Simulation summary

Within DFT (PBEsol), Ti$_{2}$MoAl (space group P4/mmm) is found to have an elastic Debye temperature of 435.3 K.

YRhH$_{6}$ (space group R$\bar{3}$m) was studied in r2SCAN meta-GGA, where its elastic Debye temperature equals 509.7 K.

Within PET-OMat-S (machine-learned potential), IrRhSi$_{2}$ (space group P2$_{1}$/m) (1 + 1 superlattice) is found to have an elastic Debye temperature of 416.0 K.